Computed values

We ran DFT-r2SCAN on monoclinic V3NiO8 [Cm] and found that its unit-cell volume is 267.5 Å³, its number of atoms in the cell is 24 and its volume per atom is 11.15 Å³.